First-principles data

* TiB (space group Pnma): PBE volume of the conventional unit cell (8 atoms) 85.25 Å³, volume per atom 10.66 Å³
* CsHgVCl6 (cesium mercury vanadium chloride) (space group C2, no. 5): r²SCAN+U+rVV10 volume of the conventional unit cell 576.2 Å³, number of atoms in the cell 18
* Al2NP (space group P3m1, no. 156): PBE volume of the conventional unit cell (4 atoms) 61.00 Å³, volume per atom 15.25 Å³
* VRu2Zn (space group Fm-3m): SCAN volume of the conventional unit cell (Z = 4) 210.1 Å³